DFT results

Q: What does r2SCAN meta-GGA give for Zn14InGa3O20 [Pm]?
A: The cell volume V is 439.3 Å³ and the number of formula units Z is 1.

Q: What does DFT (PBEsol) give for Pb₃V₂O₇ (lead vanadium oxide) [I4/mmm] (remark: doubtful)?
A: The unit-cell volume is 300.2 Å³ and the number of atoms in the cell is 24.

Q: What does r2SCAN meta-GGA give for Ga₂AlP₃ (gallium aluminum phosphide) [I4̄m2]?
A: The cell volume V is 244.4 Å³ and the number of atoms in the cell is 12.

Task: estimate the r2SCAN+rVV10 result for PrInO3 [Pnma].
Answer: unit cell volume 274.8 Å³, number of formula units Z 4 and volume per atom 13.74 Å³